First-principles data

Crystal; Symmetry; Method; Remark; Result
BiTa3Li12O16; R3m; DFT (PBEsol); -; "unit cell volume (hexagonal axes) 912.0 Å³; number of formula units Z 3"
stishovite (SiO2); P42/mnm; DFT-LDA; -; unit cell volume (Z = 2) 46.28 Å³
PbK2GeBr6; R3; PET-MAD-S 1.6 (machine-learned potential); -; "unit cell volume (hexagonal axes, 30 atoms) 1069 Å³; volume per atom 35.64 Å³"
In3La2Si; Pmm2; r2SCAN meta-GGA; -; "unit cell volume 165.1 Å³; number of formula units Z 1"
Sn4Mn4YLa2; Immm; DFT (PBEsol); not the ground state; "unit cell volume (Z = 2) 487.1 Å³; volume per atom 22.14 Å³"
Sc2CuC2; C2/m; DFT (PBEsol); -; "unit cell volume (Z = 4) 265.6 Å³; volume per atom 13.28 Å³"
Y2SSe2; C2/m; DFT (PBEsol); -; unit cell volume (Z = 4) 531.7 Å³
L12 InAg3; -; MS2; -; "unit cell volume 70.88 Å³; number of formula units Z 1"
V2ZrBaO8; P-3m1; BEEF-vdW; -; unit cell volume (12 atoms) 208.7 Å³
PuSrN2; R-3m; r2SCAN meta-GGA; -; "unit cell volume (hexagonal axes) 198.1 Å³; number of formula units Z 3"
MoCu5; P-62m; TM; -; "unit cell volume 72.61 Å³; number of atoms in the cell 6"
NaN3; I4/mcm; PET-MAD-S 1.6 (machine-learned potential); -; unit cell volume (Z = 4) 200.3 Å³
Ti4CaSrBa2O12; I4/mmm; r²SCAN+rVV10; -; "unit cell volume 484.5 Å³; number of formula units Z 2"
dhcp Pd; P63/mmc; DFT (PBE); -; "unit cell volume 61.32 Å³; number of atoms in the cell 4"
w-BN; P63mc; DFT (PBEsol); -; "unit cell volume 23.53 Å³; number of atoms in the cell 4; volume per atom 5.883 Å³"
PdGe2O6; P-31m; HSE06 hybrid DFT; -; "unit cell volume 85.68 Å³; number of atoms in the cell 9"
Ta3Ru8Al3Sn2; P4/mmm; r²SCAN+rVV10; -; "unit cell volume 236.3 Å³; number of formula units Z 1; volume per atom 14.77 Å³"
Fe2YGe2; I4/mmm; PET-OMat-S (machine-learned potential); -; "unit cell volume 161.6 Å³; number of formula units Z 2"
Hf4AuGeC2; Amm2; DFT (PBEsol); -; "unit cell volume (16 atoms) 252.2 Å³; volume per atom 15.76 Å³"
In3Te4; Fd-3m; r2SCAN meta-GGA; -; "unit cell volume 1930 Å³; number of formula units Z 8"
HfY2SiO7; Cm; MACE-MPA-0 (machine-learned potential); -; "unit cell volume 328.1 Å³; number of atoms in the cell 22"
AlNi; R-3m; PET-OMat-S (machine-learned potential); -; unit cell volume (hexagonal axes, 6 atoms) 75.33 Å³
ScCa2IO6; R3; DFT (PBEsol); -; "unit cell volume (hexagonal axes) 391.9 Å³; number of formula units Z 3; volume per atom 13.06 Å³"
Sn3TiS4Te4; C2/m; r2SCAN meta-GGA; -; unit cell volume (24 atoms) 669.9 Å³